DFT results

Y6PSe2S3 (C2/m) was studied in r²SCAN, where its resistivity times mean free path along worst axis equals 23.1 ×10⁻¹⁶ Ω m².